Formula & Space group & Theory & Result \\
\hline
Ho2CoAl8 & P4/mmm & r2SCAN & unit-cell volume 192.8 Å³; number of formula units Z 1; volume per atom 17.53 Å³ \\
nickel mononitride & F$\bar{4}$3m, no. 216 & r2SCAN+rVV10 & volume of the unit cell (8 atoms) 78.10 Å³ \\
Ag$_4$SnSb & P4/mmm, no. 123 & r2SCAN+SOC & unit cell volume 122.1 Å³; number of atoms in the cell 6 \\
B$_5$P$_3$As$_2$ & R3m, no. 160 & LDA & unit cell volume (hexagonal axes, Z = 3) 362.0 Å³; volume per atom 12.07 Å³ \\